Simulation summary

A 2D sheet of MgSnSi₂O₆ (parallel bilayer, Sn-on-Si stacking) was studied in MACE-MPA-0+D3(BJ) (machine-learned potential), where its interlayer binding energy of the bilayer equals 0.340 J/m².